monoclinic Cs6Ag2Br3Cl [C2/m, #12]; DFT-HSE06; calculated least direct gap 2.60 eV; calculated band gap with spin-orbit coupling 2.37 eV
orthorhombic Rb2Pd3S4 [Fmmm, #69], at a temperature of 300 K; DFT-r2SCAN; lattice thermal conductivity (a) 3.2 W/(m K); lattice thermal conductivity (b) 2.9 W/(m K); lattice thermal conductivity (c) 0.43 W/(m K)